First-principles data

monoclinic Sc₃AlN₄ (No. 8)
functional: MACE-MPA-0 (machine-learned potential)
cell volume: 201.7 Å³
number of atoms in the cell: 16

tetragonal TaZn₂Ga (No. 139)
functional: r²SCAN
conventional cell volume: 123.9 Å³
number of atoms in the cell: 8
volume per atom: 15.49 Å³

monoclinic Ba₃CuIn (No. 12)
functional: PET-OMAD-S (machine-learned potential)
volume of the conventional unit cell: 787.3 Å³
number of formula units Z: 4

Fe2Ni2Al (R-3m)
functional: HISS
cell volume (hexagonal axes): 179.7 Å³
number of formula units Z: 3

tetragonal TaMo₂ (No. 123)
functional: EAM (force field)
cell volume V (6 atoms): 97.87 Å³

rhombohedral BaSr₃Zn₄Sn₁₉ (No. 160)
functional: r²SCAN+rVV10
volume of the conventional unit cell (hexagonal axes): 2435 Å³
number of formula units Z: 3
volume per atom: 30.06 Å³

hexagonal RbNaSeO₄ (No. 173)
functional: r²SCAN
unit cell volume: 263.9 Å³
number of atoms in the cell: 14

tetragonal Pt₅InGe (No. 123)
functional: r²SCAN
volume of the unit cell: 114.5 Å³
number of atoms in the cell: 7

cubic Sr₁₁Ga₄Sn₃ (No. 225)
functional: PBEsol
unit cell volume (144 atoms): 4916 Å³
volume per atom: 34.14 Å³

orthorhombic SrCa₂Ag₄ (No. 71)
functional: r²SCAN
unit-cell volume (14 atoms): 375.3 Å³
volume per atom: 26.81 Å³

orthorhombic Cd₃MgO₄ (No. 65)
functional: MACE-MPA-0 (machine-learned potential)
conventional cell volume: 202.7 Å³
number of formula units Z: 2
volume per atom: 12.67 Å³

orthorhombic CsBa₂Au₃ (No. 63)
functional: PBE
cell volume: 887.8 Å³
number of formula units Z: 4
volume per atom: 36.99 Å³